According to r2SCAN, Co$_{2}$Zn (space group Cmcm) has a total spin moment per formula unit of 3.46 μB.
According to r²SCAN+rVV10, ScCuCdP$_{2}$ (space group P3m1) has a total spin moment per formula unit of 0.00 μB.
At the HSE06 level, KBaBiUO7 (space group P21/m) shows a magnetic moment per formula unit of 0.00 μB.
At the r²SCAN+U level, GaTi$_{3}$O$_{6}$ (space group I-42d) shows a total magnetic moment per formula unit of 0.00 μB.
At the PBEsol level, Fe$_{3}$Pt$_{2}$Ni (space group P3m1) (remark: another spin order may be lower) shows a magnetic moment per formula unit of 9.38 μB.
According to PBEsol, YTaCo$_{4}$B$_{4}$ (space group P4/mmm) has a magnetic moment of 0.00 μB/formula unit.
According to WC, Fe$_{3}$O$_{4}$ (space group F-43m) (remark: another spin order may be lower) has a net magnetic moment of 8.84 μB per formula unit.
According to TM, VRuFe4 (space group F-43m) (remark: doubtful; another spin order may be lower) has a net moment of 6.53 μB/formula unit.
According to r2SCAN, Hf$_{3}$C$_{2}$N (space group Immm) has a total magnetic moment of 0.00 μB/formula unit.
According to r2SCAN, Fe$_{5}$Ni$_{7}$ (space group Cmmm) (remark: another spin order may be lower) has a total spin moment per formula unit of 19.12 μB.
At the HSE06 level, clinopyroxene CaNiGe$_{2}$O$_{6}$ shows a magnetic moment of 0.00 μB/formula unit.
At the r2SCAN level, LuFe2 (space group Fd-3m) shows a total magnetic moment of 3.57 μB/formula unit.